Computed values

We ran rigid-ion Morse (force field) on Ba2TiSnO6 (P4/mmm) and found that its cell volume V is 134.2 Å³ and its number of formula units Z is 1.